Na2Sr(CO3)2 in R-3
functional: r²SCAN
2p orbital population per C atom (occupied states): 1.4
DOS-weighted average of E − E_VBM over occupied C 2p states: -5.84 eV
2p orbital population per O atom (occupied states): 4.9
DOS-weighted average of E − E_VBM over occupied O 2p states: -2.94 eV

SrCoSi in P4/nmm, No. 129
functional: r²SCAN+rVV10
3d orbital population per Co atom (occupied states): 8.1
barycentre of the filled part of the Co 3d band referenced to the Fermi energy: -1.96 eV
3p orbital population per Si atom (occupied states): 3.3
barycentre of the filled part of the Si 3p band referenced to the Fermi energy: -2.96 eV